Sr7Sc2Ti4V2Sb2O17 (I4/mmm) by r²SCAN → magnetic moment 0.00 μB per atom